Simulation summary

Nb2InB in No. 194 was studied in r²SCAN+rVV10, where its magnetic moment equals 0.00 μB per formula unit.
ZrNi4Cd in No. 216 was studied in r2SCAN, where its magnetic moment equals 0.00 μB per formula unit.
Within r2SCAN, CdMnCr4Se8 in No. 216 is found to have a magnetic moment of 17.00 μB per formula unit.
Mn6InGa3Al2 in Cm was studied in r2SCAN (remark: another spin order may be lower), where its magnetic moment equals 19.27 μB per formula unit.
FeNiBi2 in No. 65 was studied in LDA (remark: another spin order may be lower), where its magnetic moment equals 2.44 μB per formula unit.
Cu2CoSiTe4 in No. 121 was studied in r2SCAN, where its magnetic moment equals 0.00 μB per formula unit.
Within r²SCAN+rVV10, Cs3ScV2O8 in P-3m1 is found to have a magnetic moment of 0.00 μB per formula unit.
Ca2Sb2O7 in Fd-3m was studied in r2SCAN, where its magnetic moment equals 0.00 μB per formula unit.
RhPb7 in No. 148 was studied in r2SCAN, where its magnetic moment equals 0.00 μB per formula unit.
In3Ti2N5 in No. 143 was studied in r2SCAN, where its magnetic moment equals 0.00 μB per formula unit.
Y2Si2O7 in No. 62 was studied in HSE06, where its magnetic moment equals 0.00 μB per formula unit.
Within r2SCAN, Ti10VSb5 in No. 97 is found to have a magnetic moment of 0.00 μB per formula unit.